Calculated properties

With DFT-LDA, we obtain for Sn₂Ge₅Te₇ (C2/m, monoclinic) a unit cell volume (Z = 2) of 751.2 Å³.

Calculations on Cs₂SnPCl (P6̄m2, hexagonal) with DFT-LDA yield a unit cell volume (5 atoms) of 194.3 Å³.

With PET-OMat-S (machine-learned potential), we obtain for Co₃Fe (Pm3̄m, cubic) a unit cell volume (4 atoms) of 44.25 Å³.

Calculations on BaCu₂O₂ (I4₁/amd, tetragonal) with MACE-MPA-0 (machine-learned potential) yield a unit cell volume (20 atoms) of 337.6 Å³ and a volume per atom of 16.88 Å³.

Calculations on Ti₂Al₃Co₃ (R3̄m, rhombohedral) with DFT (PBEsol) yield a unit cell volume (hexagonal axes) of 624.5 Å³, a number of atoms in the cell of 48 and a volume per atom of 13.01 Å³.

Calculations on TaMoPt₄Si₆ (Pm, monoclinic) with DFT (PBE) yield a unit cell volume (12 atoms) of 182.7 Å³.

With DFT (PBEsol), we obtain for TeO2 (Ima2) a unit cell volume (Z = 8) of 388.6 Å³ and a volume per atom of 16.19 Å³.

With DFT (PBEsol), we obtain for Ba₂N₂At (C2/c, monoclinic) a unit cell volume (20 atoms) of 536.6 Å³.